First-principles data

Compound & Space group & System & Theory & Remark & Result \\
\hline
MgZrPtCu & F4̄3m, No. 216 & - & r²SCAN & - & imaginary dielectric function ε2 (interband only) at 3 eV 11; imaginary dielectric function ε2 (interband only) at 5 eV 11 \\
Ca₇HfN₆ & Ibam, No. 72 & - & r2SCAN shifted to the HSE06 gap & - & zero-frequency electronic refractive index 2.32; electronic part of the relative permittivity (εel) 5.39; n(589 nm) 2.49; long-wavelength birefringence 0.044; birefringence (λ = 589 nm) 0.046; photon energy hν at the 1 per micron onset of direct absorption 2.55 eV \\
SrFeB & P4/nmm, No. 129 & - & r2SCAN+rVV10 & - & imaginary dielectric function ε2 (interband only) at 3 eV 6.6; imaginary dielectric function ε2 (interband only) at 5 eV 4.2 \\
YSc2RhPd2Sn3 & Amm2 & - & r²SCAN & - & Vzz(Rh) 10.3 ×10²¹ V/m²; EFG asymmetry parameter η at the Rh site 0.10; Vzz(Pd) 12.7 ×10²¹ V/m²; EFG asymmetry parameter η at the Pd site 0.09; Pd quadrupolar coupling constant CQ (absolute value) 203 MHz; highest nuclear quadrupole resonance frequency of palladium 60.8 MHz \\
Cu₅Au₂Ga & I4/mmm, No. 139 & - & r²SCAN & - & imaginary dielectric function ε2 (interband only) at 0.5 eV 92; imaginary dielectric function ε2 (interband only) at 0.75 eV 32; imaginary dielectric function ε2 (interband only) at 1 eV 16; imaginary dielectric function ε2 (interband only) at 1.25 eV 14; imaginary dielectric function ε2 (interband only) at 1.5 eV 11; imaginary dielectric function ε2 (interband only) at 2 eV 5.0 \\
c-silicon & - & chlorine–bismuth complex (Clᵢ–Bi_Si) & r²SCAN & Bi_Si–Cl_i(+2) is lower with its parts further apart & complex binding energy for Bi_Si• + Clᵢ• -> (Bi_Si–Clᵢ)•• (positive means attraction) -0.44 eV \\
AlNiP & P4/nmm, No. 129 & - & PBEsol & without LO-TO splitting & highest Γ-point phonon frequency 452 cm^-1 \\
GaZr2Te4 & C2/m & - & r2SCAN+rVV10 & - & elastic modulus c44 25.0 GPa; elastic modulus c55 18.4 GPa; elastic modulus c66 20.2 GPa; elastic modulus c15 -2.4 GPa; elastic modulus c25 -1.6 GPa; elastic modulus c35 -8.5 GPa \\
La2Ni2SnSiN2 & P21/m & 2 + 2 superlattice & SevenNet-0 (machine-learned potential) & - & heat of formation -0.8 eV per atom \\
Ni(N2H5)2(SO4)2 & P-1 & - & r2SCAN+U+rVV10 & - & Vzz(Ni) -6.29 ×10²¹ V/m²; EFG asymmetry parameter η at the Ni site 0.30; Ni quadrupolar coupling constant CQ (absolute value) 24.6 MHz; highest nuclear quadrupole resonance frequency of nickel 12.5 MHz; Vzz(S) 1.15 ×10²¹ V/m²; EFG asymmetry parameter η at the S site 0.56 \\
half-Heusler ScPtSb & F4̄3m, No. 216 & - & HSE06 & - & electronic part of the relative permittivity (εel) 14.7; real part of the refractive index 3.83; birefringence magnitude 0.000; sub-gap reflectivity R 0.344; electronic polarizability 12.5 Å³ per formula unit \\
GeSeS & P2₁/c, No. 14 & holes & r2SCAN + SOC & - & Seebeck coefficient α for a doping density of 1e+18/cm³ at 600 K 739 uV/K; Seebeck coefficient α for a doping density of 1e+19/cm³ at 600 K 542 uV/K; Seebeck coefficient α for a doping density of 1e+20/cm³ at 600 K 349 uV/K; Seebeck coefficient α for a doping density of 1e+21/cm³ at 600 K 174 uV/K \\
Ca₅Ga₂Sb₆ & Pbam, No. 55 & - & r2SCAN + SOC & The undoped crystal's own electrons and holes change the coefficient by 10 μV/K or more up to 10¹⁹ per cm³ at 300 K, up to 10²⁰ at 600 K and up to 10²⁰ at 900 K, and the second set's often at heavier doping and lower temperature too. Those values, of which some even have their sign reversed, hang on the gap, and on giving electrons and holes the same relaxation time. r2SCAN usually makes a gap too narrow. HSE06 gives these bands a gap of 0.30 eV & undoped electrical conductivity over relaxation time along the c axis at 300 K 1.1 ×10¹⁸ per Ω m s; undoped electrical conductivity over relaxation time along the c axis at 600 K 7.0 ×10¹⁸ per Ω m s; undoped electrical conductivity over relaxation time along the c axis at 900 K 15 ×10¹⁸ per Ω m s \\
BiSb₃P₄Se₄ & P1, No. 1 & - & rVV10 & doubtful & directionally averaged hole effective mass (harmonic mean) 0.588 mₑ \\
Bi2NiSbO8 & Cmmm & - & r2SCAN+U & - & mean atomic volume 13 Å3/atom \\
YCo₂As₂ & I4/mmm, No. 139 & - & PBEsol & - & heat of formation -0.8 eV per atom \\